DFT results

When Mo2OsB2 (Pnnm) is calculated with PBEsol, at 300 K with vibrations, the V(300 K) from PBEsol including phonons is 11.05 Å3/atom.
We ran r2SCAN+U on Ca4Mn3SnO12 (P2_1/m) (remark: the magnetic order is undecided) and found that its maximum local magnetic moment is 2.64 μ_B, its volume magnetization μ0M is 0.32 T and its min(E_non-FM) − EFM is -4.2 meV per magnetic atom.
We ran r2SCAN on NaAlGe2O6 (C2) and found that its magnetic moment per atom is 0.00 Bohr magnetons per atom.
When LiTlBeCl6 (P1) is calculated with r2SCAN+rVV10, the volume is 21.9 Å3/atom.
When CsCl-type RuSi (Pm-3m) is calculated with PBE, the mass per unit volume is 8.47 g/cm^3, the energy relative to competing phases is 7 meV/atom, the cohesion energy is 6.29 eV atom⁻¹ and the N(EF) is 0.14 per eV per atom. Measurements on RuSi (Pm-3m) find a density of 8.5 g/cm³ (β, B2).
We ran r2SCAN on Tb5Al4C6H2 (R-3m) (remark: 4f moments left out) and found that its magnetic moment per atom is 0.00 Bohr magnetons per atom.
When GaAs, doped with 10^16.9 cm⁻³ Zn, grown at 1000 °C with anion share 0.6 is calculated with VASP (PBEsol), the log10 of the hole concentration in cm⁻³ is 16.97, the log₁₀(compensating charge density/cm⁻³) is 15.18, the decimal logarithm of the solubility in atoms per cubic centimetre is 20.89 and the supersaturation in energy terms is -1.65 eV.
When CoScF6 (R-3) is calculated with PBE0, the maximum local magnetic moment is 3.23 μ_B and the volume magnetization μ0M is 0.00 T.
We ran PBE+D3 on the neutral point defect Ga_In in InGaS2 (P6_3mc) ((0001) biaxial strain ε = +1.5%, 32-atom cell, relative to the pure elements) (remark: doubtful: it includes the strain energy of another functional's geometry) and found that its defect formation enthalpy ΔHf is -0.31 eV.
We ran HSE06@PBE on hexagonal K3Sb and found that its calculated lowest direct bandgap is 0.953 eV. Experiment gives K3Sb (P63/mmc) a band gap of 1.1 eV (α).
When Mg2CdF6 (P-31m) is calculated with a learned potential, at 300 K with vibrations, on a structure that the potential relaxed and DFT didn't, the volume at 300 K from a machine-learned potential including vibrational effects is 12.13 Å3/atom.
We ran SevenNet-0 (machine-learned potential) on rock-salt MgS (Fm-3m) (+3% uniaxial strain along [110]) and found that its ΔE vs. the undeformed cell is 4.428 meV/atom and its σ (uniaxial, tension positive) is 2.633 GPa.
We ran r2SCAN on B2 TiRu (at p = 1.5 GPa) and found that its resistivity ρ at 300 K is 5.2 μΩ-cm.
We ran r2SCAN on Mn2Ni2GeTe (P-4m2) and found that its volume is 16.0 Å3/atom.
We ran r2SCAN+rVV10 on Bi3S4Br (C2/m) and found that its magnetic moment per atom is 0.00 Bohr magnetons per atom.
When Na6MgCl8 (Fm-3m) is calculated with r2SCAN+rVV10, the volume is 22.6 Å3/atom.
When Rb2Ni(PO4)(OH) (Cc) is calculated with r2SCAN, the mass per unit volume is 3.54 g/cm^3, the energy relative to competing phases is 59 meV/atom and the cohesion energy is 4.52 eV atom⁻¹.
We ran PBEsol on the (0 1 0) face of ZrAs2 (Pnma) (3.6 Å thick film) and found that its density of states N(E) averaged over approximately EF ± 0.2 eV is 0.390 states/eV per atom.
When ZnBe4Se5 (I-4) is calculated with r2SCAN, the magnetic moment per atom is 0.00 Bohr magnetons per atom.
When Ca2CrSbO6 (P-31c) (double counting: following, kelvin: 600) is calculated with PBEsol+DMFT at 600 K, paramagnetic, the PM-phase electronic gap within DMFT is 2.5 eV, the maximum persistent local moment μ_loc (one Cartesian component, paramagnetic DMFT) is 3.0 μ_B and the largest equal-time local moment ⟨m_z²⟩^(1/2) from dynamical mean-field theory (DMFT) is 3.08 μ_B.
We ran r2SCAN+rVV10 on TlMgAlBr7 (P-3) and found that its mass per unit volume is 4.47 g/cm^3, its energy relative to competing phases is 70 meV/atom and its cohesion energy is 3.00 eV atom⁻¹.
We ran r2SCAN+rVV10 on O2H5I (Cm) and found that its calculated E_gap is 3.70 eV.
When Nb5Ga3 (I4/mcm) (double counting: fixed, kelvin: 600) is calculated with PBEsol+DMFT at 600 K with a fixed double counting, paramagnetic, the paramagnetic DMFT band gap is 0.0 eV, the mass renormalisation factor within DMFT is 1.1, the γ per formula unit (DMFT) is 12.6 mJ/(mol K²), the maximum persistent local moment μ_loc (one Cartesian component, paramagnetic DMFT) is 0.1 μ_B and the largest equal-time local moment ⟨m_z²⟩^(1/2) from dynamical mean-field theory (DMFT) is 1.74 μ_B. In experiments on Nb5Ga3 (tetragonal, I4/mcm), the band gap is 0 eV (a metal, no gap).
When BiTeCl (P6_3mc) is calculated with r2SCAN, the high-frequency dielectric constant is 8.16.
We ran PBE on α-ThSi2-type LaSi2 (I41/amd) and found that its density of states N(E) averaged over approximately EF ± 0.2 eV is 0.497 states/eV per atom.
We ran r2SCAN on NaTaO3 (R-3) and found that its high-frequency dielectric constant is 3.50, its lowest optical phonon frequency ω_opt(Γ) is 117 cm⁻¹, its top of the phonon spectrum at Γ with the LO–TO correction applied is 807 cm⁻¹, its lowest IR-active phonon frequency is 169 cm⁻¹ and its static birefringence is 1.36.
We ran r2SCAN+rVV10 on K2Ni3S4 (Fddd) and found that its mass per unit volume is 3.50 g/cm^3, its energy relative to competing phases is -56 meV/atom and its cohesion energy is 4.07 eV atom⁻¹.
When W7Ta (Pm-3) is calculated with PET-OMAD-S (machine-learned potential) (remark: without LO-TO splitting), the highest optical phonon frequency at Γ is 226 cm⁻¹.
When HfNiGe (F-43m) (-1.2% (001) biaxial strain) is calculated with LDA (VWN), the hole effective mass (harmonic mean over directions) is 0.535 mₑ.
When Sr3Zn6Ga2Ge4 (I4/mmm) is calculated with r2SCAN, the mass per unit volume is 5.96 g/cm^3, the energy relative to competing phases is -4 meV/atom, the cohesion energy is 2.80 eV atom⁻¹ and the N(EF) is 0.20 per eV per atom.
We ran PBEsol with the coupling to phonons on ThSb2 (P4/nmm) and found that its electronic heat capacity coefficient γel is 3.33 mJ/(mol K²).
We ran PBE on V4Mo3Cr2Sn (Cm) and found that its mass per unit volume is 8.22 g/cm^3, its energy relative to competing phases is 67 meV/atom, its cohesion energy is 5.20 eV atom⁻¹ and its N(EF) is 0.72 per eV per atom.